Formula  Space group  System  Functional  Remark  Result
AgCu2GaTe4  I-42m  -  r²SCAN+rVV10  -  calculated E_gap 0.00 eV
monoclinic Zr2PtGa  P2_1/m  -  DFT (r2SCAN)  -  Zr 4d projected DOS at the Fermi level (states/eV per Zr atom) 1.25; Pt 5d projected DOS at the Fermi level (states/eV per Pt atom) 0.26; Ga 4s projected DOS at the Fermi level (states/eV per Ga atom) 0.024; Ga 4p projected DOS at the Fermi level (states/eV per Ga atom) 0.29
SrSbAs  P21/m  -  r²SCAN+rVV10  -  ratio of absorption cross-section to particle volume for a small sphere suspended in water at wavelengths of 400 to 700 nm 18 μm²/μm³; ratio of absorption cross-section to particle volume for a small sphere suspended in water at wavelengths of 700 to 1350 nm 3.5 μm²/μm³
monoclinic Na2Ag2HfTe4  C2/m  -  r²SCAN+rVV10  -  shortest Ag–Te bond length 2.76 Å; shortest Hf–Te bond length 2.93 Å; shortest Na–Te bond length 3.16 Å
Ba2LaReO6  I4/m  -  DFT (r2SCAN)  -  formation energy per atom -2.82 eV per atom
monoclinic Fe3Ir8  C2/m  -  DFT (r2SCAN)  -  D(E_F) with spin-orbit interaction 0.70 per eV per atom; cohesive energy including spin-orbit coupling 6.00 eV per atom
SrNiCuIn  R3m  -  DFT (r2SCAN)  -  real permittivity ε′ at 633 nm -4.4; ε_2 at 633 nm 9.3
orthorhombic HfZnAl  Imma  -  DFT (r2SCAN)  -  shear modulus G 92.9 GPa; E 224 GPa; ν 0.20; theoretical density 9.07 g cm⁻³; incompressibility K 126 GPa; universal anisotropic index 0.03
cubic HfAuPtZn  F-43m  -  DFT (LDA)  -  formation energy per atom -0.66 eV per atom
half-Heusler LiMgSb (110)  -  -  r²SCAN+rVV10  -  surface ionization energy 4.62 eV
monoclinic Na3Sr2UO6  C2/m  -  r²SCAN+U  -  absolute value of the spin moment μ_S at the U site (SOC included) 0.84 μB; net spin moment μ_S from a spin-orbit calculation 0.95 μB per formula unit
cubic Cs2LiY(BH4)6  Fm-3  -  DFT (r2SCAN)  -  stiffness coefficient c11 29.0 GPa; stiffness coefficient c12 15.3 GPa; stiffness coefficient c44 14.4 GPa
Heusler TiCo2Al  Fm-3m  +1.2% biaxial strain in the (001) plane  SevenNet-0 (machine-learned potential)  -  total energy per atom referenced to zero strain 1.280 meV/atom; mean in-plane stress σ_∥ (positive = tensile) 1.428 GPa
β-USi2  P6/mmm  +3% biaxial strain in the (10-10) plane, other dimensions held  DFT (r2SCAN)  doubtful: the cell isn't fully relaxed; without LO-TO splitting  highest phonon wavenumber at q = 0 (without LO–TO splitting) 458 cm-1
In2SnSe4  P-42m  -  r²SCAN+rVV10  -  Se 4p orbital occupancy per atom 4.5; normalized first moment of the occupied Se 4p projected density of states about the VBM -3.16 eV
hexagonal Y3CrAl3Ge2  P-62m  -  DFT (r2SCAN)  -  shear modulus G 68.4 GPa; E 163 GPa; ν 0.19; theoretical density 5.02 g cm⁻³; incompressibility K 86.5 GPa; universal anisotropic index 0.20
trigonal La6Co2Pd  P-31m  -  DFT (r2SCAN)  -  average volume per atom 33.1 Å³ per atom
cubic Sc3InO  Pm-3m  -  DFT (PBEsol)  -  resistivity of a square wire of width 8 nm at 300 K 41.1 μΩ cm
cubic Y3AlC  Pm-3m  -  DFT (r2SCAN)  -  ratio of absorption cross-section to particle volume for a small sphere suspended in water at wavelengths of 400 to 700 nm 12 μm²/μm³; ratio of absorption cross-section to particle volume for a small sphere suspended in water at wavelengths of 700 to 1350 nm 4.9 μm²/μm³
gallium mononitride (GaN)  -  Sc–Ga defect pair (Sc_Ga–Ga_i)  hybrid DFT (HSE06)  Sc_Ga–Ga_i(+3) has rearranged away from the named sites  net magnetic moment of the defect with charge +3 0 μB
non-crystalline Al13B13Fe74  -  -  DFT (r2SCAN)  a learned potential made the glass  density (d) 6.762 g cm⁻³; mean coordination number 12.2; bond length (mean) 2.524 Å; energy of formation ΔE_f -0.00320 eV per atom
gamma-TeO2  P212121  interstitial Cu, in the growth that favours it most  r²SCAN with HSE06 band edges  -  defect formation energy of the +3 charge state for E_F at the valence band edge -3.03 eV; defect formation energy of the +2 charge state for E_F at the valence band edge -2.72 eV; defect formation energy of the +1 charge state for E_F at the valence band edge -1.19 eV; defect formation energy of the 0 charge state for E_F at the valence band edge 2.29 eV
rhombohedral Li2Pb2S3  R-3m  -  r²SCAN+rVV10  -  average volume per atom 21.8 Å³ per atom
monoclinic Sr2InTaO6 (001)  P2_1/c  top layer 2 O, then InTa, from the bulk band edges  DFT (r2SCAN)  -  surface electron affinity (EA) 1.52 eV
amorphous SiO2/largely crystalline HfO2 with an oxide layer whose cations are 75% Nb and 25% Mg  -  -  DFT (r2SCAN)  a learned potential made the glass  V_t shift -0.230 V; increase in stack thickness 2.906 Å; excess energy per cation over the crystalline oxide 0.077 eV
monoclinic Ba4RhAu  C2/c  -  r²SCAN+rVV10  -  intraband plasma frequency 2.03 eV; v_F,rms 3.61 ×10⁵ m/s; ρ·λ 45.3 ×10⁻¹⁶ Ω m²; ħω_p,min 1.59 eV; ħω_p (max) 2.30 eV; resistivity × MFP along the best axis 35.9 ×10⁻¹⁶ Ω m²
rhombohedral ordered PtBr0.5Cl0.5  R3m  -  r²SCAN+rVV10  -  E_hull 3 meV/atom; atomisation energy per atom 4.11 eV per atom; theoretical density 10.11 g cm⁻³; formation energy with SOC -0.326 eV per atom
monoclinic Hg3O2Cl2  P2_1/c  -  DFT (r2SCAN)  -  density of states effective mass for electrons 0.29 m0; CB effective density of states at 300 K 3.9e+18 per cm³; gap to the next-higher conduction band 2.73 eV; hole effective mass 1.8 m0; DOS effective mass m*_DOS (holes) 3.9 m0; effective DOS N_v (T = 300 K) 2e+20 per cm³
tetragonal SrCo4Zn8  I4/mmm  -  DFT (r2SCAN)  -  magnetic moment per atom 0.43 μB/atom
monoclinic Cs4AsBr  C2/c  -  r²SCAN+rVV10  -  conduction-band effective mass at 3° from [10−1] 0.24 m0; m_e* along b 0.25 m0; electron mass 21° off the ab-plane normal 0.32 m0
Fm-3m Ni(111) on Pmc21 InGaN2(010) [wurtzite (10-10)]  -  -  r²SCAN+rVV10  this method failed a lab check: work of separation  work of separation per unit area 2.58 J/m2
monoclinic KCdVCl6  Cc  -  r²SCAN+U+rVV10  -  average volume per atom 27.1 Å³ per atom